Calculated properties

PBEsol predicts that ZrSiC₂ (space group P3m1) (ε_biax = +2% in the (0001) plane) has a strain normal to the (0001) plane of -1.266 %.
r2SCAN gives LaCuO₃ (space group R-3c) (ε_biax = +1% in the (0001) plane) a strain normal to the (0001) plane of -0.832 %.
PBEsol gives PdS (space group P6₃/mmc) (ε_biax = -1% in the (0001) plane) a strain normal to the (0001) plane of 1.159 %.
r2SCAN predicts that Ge₅Si₈C (space group R3m) (ε_biax = -2% in the (0001) plane) has a strain normal to the (0001) plane of 0.794 %.
r2SCAN predicts that LuAl₂Si₂ (space group P-3m1) (ε_biax = +1.6% in the (0001) plane) has a strain normal to the (0001) plane of -1.147 %.